Computed values

We ran HSE06 on Li2PbSnS2Se2 (P2) (biaxially strained by -0.75% in the (001) plane) and found that its calculated energy gap is 2.6 eV.
We ran r2SCAN on Mg3IrIn3Ge2 (P-62m) and found that its R at λ = 450 nm is 56 %, its R at λ = 550 nm is 55 %, its R at λ = 633 nm is 58 % and its R at λ = 650 nm is 57 %.
When alpha-Ti ([11-20] axis strained uniaxially by +0.5%) is calculated with MACE-MPA-0 (machine-learned potential) (remark: without LO-TO splitting), the ω_max(Γ) is 115 cm^-1.
When a neutral As vacancy in Rh2AsBi (P21/c) (32-atom cell) is calculated with BEEF-vdW, the DOS near EF (about ±0.4 eV) is 0.565 states/eV per atom.
When Ta3Te4Se2 (C2/m) is calculated with r2SCAN+rVV10, the magnetic moment is 0.0 μ_B/atom.
We ran rev-vdW-DF2 on Ge5S4Se6 (C2/m) and found that its cell volume per atom is 22 Å³ per atom.
When Ba2WO5 (Pnma) (applied [001]–[100] shear of +0.75%) is calculated with PBEsol (remark: doubtful), the average electron effective mass is 1.17 m0.
When β-cristobalite SiO2 (I-42d) is calculated with HSE06+BSE, the Eb (lowest direct exciton) is 1.363 eV and the n_BSE(589 nm) is 1.546. In experiments on SiO2 (quartz, P3121), the refractive index is 1.544 (at 589 nm, birefringent). In experiments on SiO2 (α-quartz, P3121), the exciton binding energy is 0.6 eV (single crystal, approximate, absorption edge minus first exciton peak).